{"formula": "Nb", "sg": "Fm-3m", "xc": "SCAN", "unit cell volume (4 atoms) [Å³]": 73.98}